Computed values

Within r²SCAN, PbCu$_{2}$O$_{2}$ (space group C2/c) is found to have an electron effective mass m* of 0.43 m_e.

Within r²SCAN+U, MgScMoO$_{4}$ (space group Imma) is found to have an electron effective mass m* of 2.50 m_e.

Within PBEsol+D3, K$_{2}$LiInCl$_{6}$ (space group P$\bar{3}$m1) is found to have an electron effective mass m* of 0.57 m_e.

Within r²SCAN, AgZrF$_{6}$ (space group P$\bar{1}$) is found to have an electron effective mass m* of 27.00 m_e.